First-principles data

Within DFT (r2SCAN), LaS6Y3 (space group P2_1/m) is found to have a mean Bader basin volume (La) of 20.7 Å³, a mean Bader basin volume (Y) of 14.6 Å³ and a mean Bader basin volume (S) of 29.5 Å³. CrKO4Tl (space group Cmcm) was studied in DFT (r2SCAN), where its mean Bader basin volume (K) equals 20.7 Å³, its mean Bader basin volume (Tl) equals 28.5 Å³, its mean Bader basin volume (Cr) equals 7.4 Å³ and its mean Bader basin volume (O) equals 18.1 Å³. C14H12N2NiO4 (space group P2_1/c) was studied in r2SCAN+rVV10, where its mean Bader basin volume (N) equals 10.7 Å³, its mean Bader basin volume (H) equals 5.9 Å³, its mean Bader basin volume (Ni) equals 11.4 Å³, its mean Bader basin volume (C) equals 10.2 Å³ and its mean Bader basin volume (O) equals 14.4 Å³. Within DFT (r2SCAN), Ti2Mn3Ge (space group P63/mmc) is found to have a mean Bader basin volume (Ti) of 11.4 Å³, a mean Bader basin volume (Mn) of 14.6 Å³ and a mean Bader basin volume (Ge) of 18.3 Å³. AlRu2Sn (space group Fm-3m) was studied in DFT (r2SCAN), where its mean Bader basin volume (Ru) equals 19.4 Å³, its mean Bader basin volume (Al) equals 5.8 Å³ and its mean Bader basin volume (Sn) equals 14.5 Å³. Within DFT (r2SCAN), Cu3Ga5Y2 (space group Ibam) is found to have a mean Bader basin volume (Y) of 16.0 Å³, a mean Bader basin volume (Cu) of 16.4 Å³ and a mean Bader basin volume (Ga) of 18.0 Å³. Within DFT (r2SCAN), AsLu4S3 (space group I4/mmm) is found to have a mean Bader basin volume (Lu) of 14.3 Å³, a mean Bader basin volume (As) of 28.7 Å³ and a mean Bader basin volume (S) of 25.2 Å³. Ca2InMoO6 (space group C2/m) was studied in r2SCAN+U, where its mean Bader basin volume (Ca) equals 12.1 Å³, its mean Bader basin volume (In) equals 11.2 Å³, its mean Bader basin volume (Mo) equals 9.2 Å³ and its mean Bader basin volume (O) equals 13.5 Å³. TeAt (space group C2/m) was studied in r2SCAN+rVV10, where its mean Bader basin volume (Te) equals 34.1 Å³ and its mean Bader basin volume (At) equals 46.9 Å³. Within r2SCAN+rVV10, CoO2Rb5Se (space group P4/mmm) is found to have a mean Bader basin volume (Rb) of 29.4 Å³, a mean Bader basin volume (Co) of 32.4 Å³, a mean Bader basin volume (O) of 16.8 Å³ and a mean Bader basin volume (Se) of 53.0 Å³. Br8Mn3Sr (space group R-3m) was studied in r2SCAN+U+rVV10, where its mean Bader basin volume (Sr) equals 18.3 Å³, its mean Bader basin volume (Mn) equals 12.7 Å³ and its mean Bader basin volume (Br) equals 36.6 Å³. C17H18O2 (space group P2_1) was studied in r2SCAN+rVV10, where its mean Bader basin volume (C) equals 9.4 Å³, its mean Bader basin volume (H) equals 6.8 Å³ and its mean Bader basin volume (O) equals 19.5 Å³.